Calculated properties

compound, system, theory, remark, result
amorphous Si0.84Zr0.16O0.301N1.133, -, r2SCAN+rVV10, a learned potential made the glass, ⟨Z*⟩ of N -2.52 e; ⟨Z*⟩ of O -2.16 e; ⟨Z*⟩ of Si 3.32 e; ⟨Z*⟩ of Zr 4.48 e
tetragonal Ruddlesden-Popper Hf2Sr3O7, "(110) surface plane, terminated by half a layer of O, with Sr3Hf2O3 beneath", r2SCAN meta-GGA, -, computed band gap at the surface 4.28 eV